First-principles data

formula  symmetry  theory  remark  total spin moment per formula unit [μB]
K2Fe2Co  Cmce  PBE  -  0.00
Ti$_2$Mn$_3$Ge$_3$O  P6$_3$/mcm, #193  r2SCAN  -  10.56
VNbO$_4$  P2$_1$/c, #14  PBE  other calculations of this phase find no net moment  2.00
V$_2$W$_2$O$_{11}$  P$\bar{1}$, #2  r2SCAN  -  0.00
Li$_2$UV$_2$S$_6$  C2/m, #12  r2SCAN  -  0.00
PbZrF$_6$ (lead hexafluorozirconate)  C2/m, #12  r2SCAN  -  0.00
FeCrO$_3$  R32, #155  PBE  -  0.00
WCo  P$\bar{6}$m2, #187  SCAN  another spin order may be lower  0.92
TlMnAsI6  P312  GAM  other calculations of this phase find no net moment  5.00
Mg$_3$SnTe  P3m1, #156  r²SCAN+rVV10  -  0.00
CdF$_2$·2H$_2$O  C222$_1$, #20  r²SCAN+D4  -  0.00
Mn6Pt5Cu  Pmmm  PBEsol  another spin order may be lower  25.54
FeCuNi$_2$  P2/m, #10  RPBE  another spin order may be lower  4.02
Zr$_5$Se$_8$  Cm, #8  r²SCAN+rVV10  -  0.00
spinel zinc manganite  -  SCAN  in its own antiferromagnetic order  0.00
full-Heusler FeCo$_2$Si  -  r2SCAN  -  5.98